First-principles data

PBEsol+DMFT predicts that the (0001) surface of SnPd2Ti2 (space group R-3m) (film thickness 4.7 Å) has a Sommerfeld constant of 32.495 mJ/(mol K²).
DFT (r2SCAN) gives Ag2LaSi2 (space group P4/nmm) an energy above the hull (EAH) of 139 meV/atom, an E_coh of 4.15 eV atom⁻¹, an electronic DOS g(E_F) of 0.32 per eV per atom, an unenhanced Sommerfeld coefficient γ of 3.80 mJ/(mol K²) and a D_calc of 6.80 g/cc.
PBEsol+DMFT predicts that Ir4FeRu (space group Pmmm) has a Sommerfeld constant of 25.440 mJ/(mol K²).
DFT (r2SCAN) gives MnTaP (space group Pnma) a vibrational entropy at 50 K of 5.1 J/(mol K), a vibrational entropy at 100 K of 21.3 J/(mol K), a vibrational entropy at 200 K of 53.4 J/(mol K), a vibrational entropy at 298 K of 78.3 J/(mol K), a vibrational entropy at 600 K of 126.9 J/(mol K) and a vibrational entropy at 1000 K of 164.4 J/(mol K).
PBEsol+DMFT gives CoTi3Zr3SeS (space group P-6) a Sommerfeld constant of 16.254 mJ/(mol K²).
PBEsol+DMFT gives D022 VAl3 (space group I4/mmm) (-1% biaxial strain in the (110) plane) a Sommerfeld constant of 2.888 mJ/(mol K²).
r²SCAN+rVV10, quasi-harmonic to first order, at constant pressure, with the electrons' part, if any predicts that Sn3In3Zr10 (space group P-62m) has a C_p(300 K) from r2SCAN of 392 J/(mol K).
r²SCAN+rVV10 gives Ni2Ba2Ge (space group R-3m) an energy above the hull (EAH) of 95 meV/atom, an E_coh of 3.97 eV atom⁻¹, an electronic DOS g(E_F) of 0.58 per eV per atom, an unenhanced Sommerfeld coefficient γ of 6.85 mJ/(mol K²) and a D_calc of 5.65 g/cc.
DFT-PBEsol gives TiNbCN (space group P4/mmm) a softest optical mode frequency at q = 0 (negative if unstable) of 235.4 cm-1, a directionally averaged linear coefficient of thermal expansion (CTE) at 300 K of 6.162 ppm/°C, a basal-plane linear expansion coefficient α_⊥ at 300 K of 6.032 ppm/°C, a CTE ∥ c at 300 K of 6.424 ppm/°C, a Grüneisen coefficient at a temperature of 300 K of 1.879 and a C_p(300 K) of 75.36 J/(mol K).
PBEsol+DMFT gives Zn4Pd3NiAs4 (space group P-43m) a Sommerfeld constant of 11.23 mJ/(mol K²).
DFT (r2SCAN) predicts that ZnPt3Pd2 (space group Fddd) has an energy above the hull (EAH) of 0.0 meV/atom, an E_coh of 4.73 eV atom⁻¹, an electronic DOS g(E_F) of 1.10 per eV per atom, an unenhanced Sommerfeld coefficient γ of 15.54 mJ/(mol K²), a D_calc of 16.11 g/cc and a formation energy with SOC of -0.268 eV atom⁻¹.
DFT (r2SCAN) predicts that Sc5MgS6 (space group C2/m) has an energy above the hull (EAH) of 44 meV/atom, an E_coh of 5.30 eV atom⁻¹, an electronic DOS g(E_F) of 0.38 per eV per atom, an unenhanced Sommerfeld coefficient γ of 10.7 mJ/(mol K²) and a D_calc of 3.46 g/cc.